Calculated properties

AuCu4In (space group F-43m) | PBEsol | phonon-limited resistivity at 300 K 9.8 μΩ cm
Mo3 O12 Re1 (space group Pc) | r2SCAN+U | energy of formation -1.88 eV/atom
pyrite-type SiAs2 (space group Pa-3), free carriers (electrons) | r2SCAN + spin-orbit coupling (remark: The undoped crystal's own electrons and holes change the coefficient by 10 μV/K or more up to 10²¹ per cm³ at 300 K, up to 10²¹ at 600 K and up to 10²¹ at 900 K, and the second set's often at heavier doping and lower temperature too. Those values, of which some even have their sign reversed, hang on the overlap, and on giving electrons and holes the same relaxation time. r2SCAN can close a real gap. HSE06 gives these bands no gap) | Seebeck coefficient at 900 K (doping 1e+18 per cm³) 11 μV/K | Seebeck coefficient at 900 K (doping 1e+19 per cm³) 11 μV/K | Seebeck coefficient at 900 K (doping 1e+20 per cm³) 10 μV/K | Seebeck coefficient at 900 K (doping 1e+21 per cm³) 0 μV/K
O6 P2 Pd1 (space group Pmna), under uniaxial strain of +1.5% in the [100] direction | PBEsol | energy relative to the unstrained cell 1.034 meV/atom | uniaxial stress, positive in tension 1.640 GPa
Cu1 H1 O4 P1 (space group R-3) | r2SCAN | electron mass (in the ab plane) 36 m_e | electron mass (along c) 5.9 m_e
Au1 Ni1 (110) (space group P4/nmm), 8.0 Å thin film | PBEsol+DMFT | largest lasting moment of a d shell in the paramagnet 0.723 μB | largest instantaneous moment of a d shell 1.036 μB | mass enhancement of the quasiparticles 4.778
Ba1 Ca2 O5 Pd1 (space group Immm) | r2SCAN + spin-orbit coupling (remark: The undoped crystal's own electrons and holes change the coefficient by 10 μV/K or more up to 10²⁰ per cm³ at 300 K, up to 10²¹ at 600 K and up to 10²¹ at 900 K, and the second set's often at heavier doping and lower temperature too. Those values, of which some even have their sign reversed, hang on the overlap, and on giving electrons and holes the same relaxation time. r2SCAN can close a real gap. HSE06 gives these bands a gap of 1.29 eV) | undoped Seebeck coefficient (a, 300 K) -113 μV/K | undoped Seebeck coefficient (a, 600 K) -156 μV/K | undoped Seebeck coefficient (a, 900 K) -148 μV/K | undoped Seebeck coefficient (b, 300 K) 137 μV/K | undoped Seebeck coefficient (b, 600 K) 160 μV/K | undoped Seebeck coefficient (b, 900 K) 164 μV/K
Au1 Ba1 Bi2 Pt1 (space group P21/m) | r2SCAN+rVV10 | states at Fermi level with spin-orbit coupling 0.27 per eV per atom
non-crystalline La0.46Si0.35Ti0.19O1.77 | r2SCAN+rVV10 (remark: a learned potential made the glass) | density 4.74 g/cm³
C16H12N3O4Re (space group P-1) | r2SCAN+rVV10 | electron density of states mass 6.8 m_e | effective density of conduction states at 300 K 4.4e+20 per cm³ | distance to the next conduction band 0.11 eV | hole mass 15 m_e | hole density of states mass 8.9 m_e | effective density of valence states at 300 K 6.7e+20 per cm³
Au2 In3 Sn1 (space group P-4m2) | r2SCAN | spin polarisation of the current, negative for the minority spin 0.00 % | lowest plasma frequency of any direction 6.08 eV | highest plasma frequency of any direction 6.31 eV | resistivity times mean free path 14.1 10⁻¹⁶ Ω m² | resistivity times mean free path, along the best axis 13.8 10⁻¹⁶ Ω m² | resistivity times mean free path, along the worst axis 14.6 10⁻¹⁶ Ω m²
α-NiS | BLYP | spin moment of Ni 0.71 μB; vs lab value: ordered moment = 1.5 μB (B8 (NiAs type), for Ni, at 0 K)
half-Heusler TaCoSn (space group F-43m) | TASK | theoretical smallest direct gap 1.924 eV
Br6 Li2 Np1 (space group P-31m) | r2SCAN+rVV10 | site moments (Np) 2.96 μB
P1 Se1 Th1 (space group P4/nmm) | r2SCAN | nearest neighbours (P–P) 2.90 Å | nearest neighbours (Th–P) 2.93 Å | nearest neighbours (Th–Se) 3.06 Å
ordered InP0.2As0.8 (space group Imm2), +2.25% biaxial strain parallel to (100) | PET-OMat-S (machine-learned potential) | volume 29.9 Å³/atom
vacancy-ordered double perovskite Cs2TeCl6, free carriers (electrons) | HSE06 + spin-orbit coupling | Seebeck coefficient at 600 K (doping 1e+18 per cm³) -678 μV/K | Seebeck coefficient at 600 K (doping 1e+19 per cm³) -480 μV/K | Seebeck coefficient at 600 K (doping 1e+20 per cm³) -284 μV/K | Seebeck coefficient at 600 K (doping 1e+21 per cm³) -102 μV/K
Mo8 Ta3 W1 (space group Immm) | r2SCAN | mean Bader basin volume (Ta) 15.1 Å³ | mean Bader basin volume (W) 17.6 Å³ | mean Bader basin volume (Mo) 16.4 Å³
CdC2H3PO3·H2O (space group Pmn21), free carriers (electrons) | r2SCAN + spin-orbit coupling | Seebeck coefficient at 300 K (doping 1e+18 per cm³) -661 μV/K | Seebeck coefficient at 300 K (doping 1e+19 per cm³) -463 μV/K | Seebeck coefficient at 300 K (doping 1e+20 per cm³) -269 μV/K | Seebeck coefficient at 300 K (doping 1e+21 per cm³) -88 μV/K
Al1 As1 B1 Ga1 In1 N3 (space group P1) | PET-MAD-S 1.6 (machine-learned potential) | shear modulus (Hill average) 77.71 GPa | Young's modulus (Hill average) 199.1 GPa | highest zone-centre vibration of the computed cell 801.6 cm⁻¹ | energy of mixing from InGaAlBAs4 and InGaAlBN4 in the I-4 structure 256.9 meV/atom | Poisson's ratio (Hill average) 0.281 | longitudinal speed of sound in a polycrystal 6.766 km/s
ZrNi2Al5 (space group I4/mmm) | r2SCAN | field gradient Vzz (Zr) -1.55 ×10²¹ V/m² | field gradient's asymmetry (Zr) 0.00 | quadrupole coupling size (Zr) 6.60 MHz | highest NQR line (Zr) 1.98 MHz | field gradient Vzz (Ni) -1.36 ×10²¹ V/m² | field gradient's asymmetry (Ni) 0.00
Au4 Mg5 (space group P63/mcm) | r2SCAN | resistivity times mean free path along worst axis 16.3 ×10⁻¹⁶ Ω m²
Al1 La3 Ni1 S7 (space group P63) | r2SCAN and HSE06 (remark: signs depend on the cell's orientation) | piezoelectric strain coefficient (d14) -2.0 pC/N | piezoelectric strain coefficient (d15) 1.6 pC/N | piezoelectric strain coefficient (d31) 20.4 pC/N | piezoelectric strain coefficient (d33) -57.3 pC/N
Fe1 S5 Th2 (space group C2/c) | r2SCAN | elastic constant (C46) 0.6 GPa
B2 Ba1 O7 Sb2 (space group R32), Be_B | r2SCAN with HSE06 band edges (remark: further charges may be stable) | transition level above valence band (0/-1) 0.78 eV | transition level below conduction band (0/-1) 2.81 eV
Ba1 Bi4 Ca1 Hg2 (space group Imma) | PBEsol | theoretical band gap 0.00 eV
Br4 F2 Rb2 Zr1 (space group C2/m) | r2SCAN+rVV10 | electron density of states mass 4.0 m_e | effective density of conduction states at 300 K 2e+20 per cm³ | distance to the next conduction band 0.93 eV | hole mass 1.4 m_e | hole density of states mass 1.9 m_e | effective density of valence states at 300 K 6.6e+19 per cm³
Ba1 Cu1 La1 S4 (space group I4mm) | PBEsol | density of states within about 0.2 eV of the Fermi level 0.342 states/eV per atom | shear modulus (Hill average) 31.63 GPa | Young's modulus (Hill average) 83.37 GPa | elastic constant C11 117.6 GPa | elastic constant C12 63.59 GPa | elastic constant C13 49.52 GPa
F5 Ta1 (space group C2/m) | r2SCAN+rVV10 | rms displacement along one axis at 298 K (Ta) 0.110 Å | rms displacement along one axis at 298 K (F) 0.144 Å
AgHg2BS4 (space group Pmn21) | r2SCAN | net moment 0.00 μB/atom
ordered In0.875Ga0.125P (space group F-43m) | r2SCAN | Frohlich binding (hole) 13 meV | Frohlich binding (electron) 5 meV
Sc2HfVO6 (space group R3) | r2SCAN+U | theoretical band gap 1.97 eV